Calculated properties

crystal; symmetry; system; theory; remark; result
calcium gold silicide (CaAuSi); Pnma, No. 62; -; r2SCAN; -; calculated E_g^SOC 0.00 eV
Bi₆MgO₁₆S₂; C2, No. 5; N_O defect, site 4c at 0.12 0.68 0.17; r2SCAN with HSE06 band edges; -; "E_ZPL (electron capture, initial charge 0) 2.93 eV; Franck-Condon shift d_FC for capture of an electron by a center of charge 0 1.21 eV; avg. phonon energy (e⁻ capture at q = 0) 70 meV; HR factor S, lower limit (e⁻ capture, charge state 0) 17.3; classical energy barrier to non-radiative electron capture by the defect in charge state 0 0.61 eV; photoluminescence peak energy for radiative recombination of a conduction-band electron with the defect in charge state 0 1.72 eV"
NiO₆SrTe; P312, No. 149; free holes; r2SCAN+U+SOC; The holes are so heavy that they may hop rather than move in bands, which the calculation assumes; "Seebeck coefficient S at T = 900 K and doping concentration 1e+18 cm⁻³ 864 μV K⁻¹; Seebeck coefficient S at T = 900 K and doping concentration 1e+19 cm⁻³ 666 μV K⁻¹; Seebeck coefficient S at T = 900 K and doping concentration 1e+20 cm⁻³ 468 μV K⁻¹; Seebeck coefficient S at T = 900 K and doping concentration 1e+21 cm⁻³ 271 μV K⁻¹"
monoclinic silicon arsenide; -; -; HSE06+SOC; -; "undoped thermopower at 900 K with ∇T along the direction of best electrical conduction 284 μV K⁻¹; undoped Seebeck coefficient along the second-best conducting direction at 900 K -457 μV K⁻¹; thermopower S at 900 K (undoped, direction of third-highest electrical conductivity) -886 μV K⁻¹"
Cu₂LaO₂S₂Y; P4mm, No. 99; free holes; HSE06+SOC; -; "peak relaxation-time-normalized power factor at 300 K 12 ×10¹⁰ W/(m K² s); peak relaxation-time-normalized power factor at 600 K 26 ×10¹⁰ W/(m K² s); peak relaxation-time-normalized power factor at 900 K 40 ×10¹⁰ W/(m K² s)"
lithium barium bismuth sulfide (LiBaBiS₃); P2₁/m, No. 11; -; r2SCAN+rVV10 shifted to the HSE06 gap; -; "calculated optical absorption onset relative to E_g 0.18 eV; absorption threshold for vertical transitions at α = 10 μm⁻¹ 3.33 eV; linear absorption coefficient (direct transitions, 589 nm) 0.00 per μm; ideal PCE at 0.5 μm absorber thickness (direct transitions only) 9.0 %"
strontium indium aluminum fluoride (SrInAlF₆); P312, No. 149; on the lattice of CaInAlF6; PBEsol; -; "C11 71.18 GPa; C12 74.12 GPa; C13 33.14 GPa; C33 34.80 GPa; C44 10.41 GPa"
intermetallic Hf₂Rh₃In; P3̄m1, No. 164; -; r2SCAN; -; "unscreened intraband plasma energy 3.48 eV; smallest eigenvalue of the unscreened plasma frequency tensor 3.42 eV; lowest bulk plasmon energy 14.30 eV; solar absorptance of an opaque sample 50 %; visible transmittance T_vis at a film thickness of 10 nm 38 %; hyperbolic bandwidth 0.00 eV"
intermetallic HfZn₃Ga₃; R3̄m, No. 166; -; LDA; doubtful: it includes the strain energy of another functional's geometry; heat of formation -0.18 eV/atom
Ca₃VN₃(001)/AlInP₂(100) [zincblende (110)]; -; -; r2SCAN+rVV10; -; "work of separation 1.56 J/m²; minimum interfacial distance 1.90 angstrom; interface dipole potential -1.61 eV"
intermetallic Ca₅YAu₆; Immm, No. 71; -; r2SCAN; -; calculated E_g^SOC 0.00 eV
RhSi3P3; P21; -; HSE06+SOC; -; intrinsic electrical conductivity divided by the relaxation time at 900 K 0.00025 ×10¹⁸ per Ω m s